DFT results

* trigonal TiVC (space group P3m1): r²SCAN volume of the conventional unit cell 35.52 Å³, number of atoms in the cell 3
* monoclinic CdHg₄ZnSe₆ (space group Cm): MACE-MPA-0 (machine-learned potential) volume of the conventional unit cell 709.1 Å³, number of formula units Z 2
* sudovikovite (PtSe₂): r2SCAN+rVV10 volume of the conventional unit cell 63.54 Å³, number of formula units Z 1, volume per atom 21.18 Å³
* rhombohedral VHSe₂ (space group R3m): r2SCAN+rVV10 volume of the conventional unit cell (hexagonal axes) 181.3 Å³, number of formula units Z 3
* WMo3O8 (space group P-6m2): rev-vdW-DF2 volume of the conventional unit cell 137.8 Å³, number of formula units Z 1, volume per atom 11.48 Å³
* rhombohedral Cd₃Sn₂Se₂Te₃ (space group R3m): MACE-MPA-0 (machine-learned potential) volume of the conventional unit cell (hexagonal axes) 850.0 Å³, number of atoms in the cell 30
* monoclinic Cd₄S₃Te (space group C2/c): PET-OMat-S (machine-learned potential) volume of the conventional unit cell 734.7 Å³, number of atoms in the cell 32
* monoclinic Cd₄SeTe₃ (space group Pm): bond-order (force field) volume of the conventional unit cell 258.6 Å³, number of formula units Z 1
* cubic LiO₂ (space group Pa3̄): MACE-MPA-0 (machine-learned potential) volume of the conventional unit cell (Z = 4) 118.1 Å³
* RbFeO(SO4) (space group Pca21): r²SCAN volume of the conventional unit cell 553.9 Å³, number of atoms in the cell 32
* monoclinic Fe₂MnPtB₄ (space group Pm): PBEsol volume of the conventional unit cell (8 atoms) 68.23 Å³, volume per atom 8.528 Å³
* cubic TiNi₂Al (space group Fm3̄m): PBEsol volume of the conventional unit cell (16 atoms) 198.4 Å³, volume per atom 12.40 Å³
* orthorhombic Ta₂MoB₄ (space group Immm): r²SCAN volume of the conventional unit cell (Z = 2) 141.7 Å³
* cubic AgBa₂TaO₆ (space group Fm3̄m): PBE volume of the conventional unit cell (Z = 4) 586.0 Å³, volume per atom 14.65 Å³
* rhombohedral MgZrSb₂ (space group R3̄m): PBEsol volume of the conventional unit cell (hexagonal axes, 12 atoms) 297.9 Å³
* tetragonal LiLaSiS₄ (space group I4̄): r²SCAN volume of the conventional unit cell 307.4 Å³, number of atoms in the cell 14